Simulation summary

When tetragonal FeO in No. 142 is calculated with r2SCAN+U, the unit cell volume is 385.3 Å³, the number of formula units Z is 16 and the volume per atom is 12.04 Å³. We ran r2SCAN+rVV10 on cubic Ti2TaMo in No. 216 and found that its unit cell volume (16 atoms) is 267.4 Å³. We ran r2SCAN+D4 on Cu2HgO4 in I41/amd and found that its unit cell volume (Z = 4) is 342.5 Å³. We ran DFT-PBE on CsPbI2Br perovskite in P4/mmm and found that its unit cell volume is 247.3 Å³ and its number of formula units Z is 1. We ran DFT-PBEsol on monoclinic Pt2CoNiAl6 in No. 6 and found that its unit cell volume is 146.8 Å³ and its number of atoms in the cell is 10. We ran DFT-PBEsol on orthorhombic ZrMoVN3 in No. 44 and found that its unit cell volume (12 atoms) is 124.2 Å³. When hexagonal BiInS2 in No. 193 is calculated with r2SCAN+rVV10, the unit cell volume (Z = 6) is 626.6 Å³. When BaMnSO in P21/m is calculated with DFT-PBEsol, the unit cell volume (8 atoms) is 151.7 Å³. When ZrGeO4 in Pmn21 is calculated with MS2, the unit cell volume (12 atoms) is 134.3 Å³. We ran DFT-r2SCAN on Y2Hf4Al3N3 in C2/c and found that its unit cell volume (48 atoms) is 802.6 Å³. When monoclinic Cs2NaLaI6 in No. 14 is calculated with DFT-PBE, the unit cell volume (20 atoms) is 992.4 Å³ and the volume per atom is 49.62 Å³. When VNiP in Pnma is calculated with DFT-r2SCAN, the unit cell volume (Z = 4) is 137.5 Å³ and the volume per atom is 11.46 Å³. We ran r2SCAN+rVV10 on rock-salt RbBr in No. 225 and found that its unit cell volume is 321.0 Å³ and its number of formula units Z is 4. When orthorhombic Li2Pt3Al6 in No. 71 is calculated with DFT-r2SCAN, the unit cell volume is 324.3 Å³ and the number of formula units Z is 2. We ran DFT-PBEsol on AgInSe2 in Amm2 and found that its unit cell volume (32 atoms) is 880.8 Å³. We ran PET-OMat-S (machine-learned potential) on tetragonal NiCuZnAl in No. 99 and found that its unit cell volume is 50.16 Å³ and its number of formula units Z is 1. When orthorhombic AuAgO2 in No. 53 is calculated with DFT-HSE06, the unit cell volume is 118.8 Å³ and the number of formula units Z is 2. When LiCuInAlSe4 in I-4 is calculated with vdW-DF3-opt2, the unit cell volume (16 atoms) is 379.4 Å³ and the volume per atom is 23.71 Å³. We ran PET-OMat-S (machine-learned potential) on VW in Pm-3m and found that its unit cell volume is 29.32 Å³ and its number of formula units Z is 1. We ran DFT-r2SCAN on cubic Eu2ZnGa in No. 225 and found that its unit cell volume (16 atoms) is 414.2 Å³ and its volume per atom is 25.89 Å³. We ran DFT-r2SCAN on In2GaPBi2 in I-4m2 and found that its unit cell volume is 381.2 Å³ and its number of atoms in the cell is 12. When tetragonal ordered MgSi0.5Sn0.5 in No. 139 is calculated with PET-MAD-S 1.6 (machine-learned potential), the unit cell volume (8 atoms) is 161.1 Å³. We ran HSEsol on cubic Cs2AgNdBr6 in No. 225 and found that its unit cell volume is 1446 Å³, its number of atoms in the cell is 40 and its volume per atom is 36.16 Å³. We ran r2SCAN+U on tetragonal MnAuCl5 in No. 79 and found that its unit cell volume (Z = 2) is 516.7 Å³. When tetragonal U2RuC2 in No. 139 is calculated with DFT-r2SCAN, the unit cell volume (Z = 2) is 149.0 Å³. We ran r2SCAN+rVV10 on monoclinic Y2ZrGeTe6 in No. 5 and found that its unit cell volume (20 atoms) is 657.2 Å³. When orthorhombic CCl3F in No. 62 is calculated with r2SCAN+D3(BJ)+SOC, the unit cell volume is 449.6 Å³ and the number of formula units Z is 4. When tetragonal AuCu8 in No. 139 is calculated with DFT-HSE06, the unit cell volume is 227.5 Å³, the number of atoms in the cell is 18 and the volume per atom is 12.64 Å³. When monoclinic Na3LuBr6 in No. 14 is calculated with r2SCAN+rVV10, the unit cell volume (20 atoms) is 561.0 Å³. When hexagonal CrP2 in No. 194 is calculated with MS2, the unit cell volume (6 atoms) is 85.60 Å³. When C15 TaCo2 is calculated with DFT-PBE, the unit cell volume (Z = 8) is 305.2 Å³. We ran DFT-HSE06 on Rb2SO2F4 in I4/mmm and found that its unit cell volume (Z = 2) is 311.1 Å³.